Computed values

Task: estimate the HSE06 result for a random alloy of SnS1.872O0.128 (P-3m1).
Answer: calculated E$_g$ (with SOC) 2.44 eV, calculated min. direct E$_g$ (sampled k-points) 3.16 eV and calculated bandgap bowing coefficient b 3.38 eV

Q: What does r2SCAN+rVV10 give for CdCuAgSiTe$_4$ (I$\bar{4}$, No. 82) (T = 300 K)?
A: The 3rd-order/2nd-order force ratio in percent for thermal displacements with classical statistics is 23, the percentage share of four-phonon interactions in the scattering of heat-conducting phonons is 22 and the coherences' conductivity κ$_C$ as a percentage of total lattice thermal conductivity is 4.

Task: estimate the HISS+SOC result for ScGaK$_2$O$_4$ (P2/m, No. 10).
Answer: bulk modulus 123 GPa

Task: estimate the r2SCAN+rVV10 result for Rb2TlUTe4 (P2/m).
Answer: absolute value of the spin moment μ$_S$ at the U site (SOC included) 1.84 Bohr magnetons

Q: What does HSE06 + SOC give for holes in potassium nonahydridorhenate (P$\bar{6}$2m, No. 189) (remark: The holes are so heavy that they may hop rather than move in bands, which the calculation assumes)?
A: The (PF/τ)_max (300 K) is 4.2 ×10¹⁰ W/(m K² s), the (PF/τ)_max (600 K) is 5.1 ×10¹⁰ W/(m K² s) and the (PF/τ)_max (900 K) is 5.3 ×10¹⁰ W/(m K² s).

Task: estimate the MACE-MPA-0 (machine-learned potential) result for CuIr$_2$ (P2/m, No. 10).
Answer: Hill shear modulus 114.5 GPa, VRH-averaged elastic modulus E 301.7 GPa, Hill-averaged Poisson ratio 0.318, v$_L$ (polycrystal) 4.870 km s⁻¹, speed of sound (shear waves, polycrystal) 2.517 km s⁻¹ and Θ$_D$ (elastic) 350.4 K

Task: estimate the r2SCAN result for a (010) film of magnesium telluride (thickness ~14 Å, Se replacing the outermost Te atoms).
Answer: VBM depth below vacuum 5.90 eV

Task: estimate the HSE06 + SOC result for electrons in La2MgO4 (I4/mmm).
Answer: (PF/τ)_max (300 K) 3.0 ×10¹⁰ W/(m K² s), (PF/τ)_max (600 K) 8.4 ×10¹⁰ W/(m K² s) and (PF/τ)_max (900 K) 15 ×10¹⁰ W/(m K² s)